Computed values

Y2Ag2Se3S (space group Cm), at 4 GPa | optB88-vdW | volume 23.4 Å³ per atom
BaSrHfSnO6 (space group F-43m) | r²SCAN+U, at the ground state's structure | estimated depth of Eu²⁺'s 5d level below the conduction band 0.18 eV
Ca2YScTe4 (space group P2/m) | r²SCAN+rVV10 (remark: metallic, and in good metals electrons carry most of the heat) | bulk over shear modulus 1.65 | longitudinal sound speed 4.33 km/s | transverse sound speed 2.51 km/s | mean sound speed 2.78 km/s | Debye temperature 269 K | minimum lattice thermal conductivity 0.55 W/(m K)
Ti3Nb2 (space group I4/mmm) | DFT-r2SCAN | volume 17.4 Å³ per atom